Calculated properties

## monoclinic Cs₂Ag₂CaCl₆ (C2/m)
hybrid DFT (HSE06) results
theoretical band gap: 4.4 eV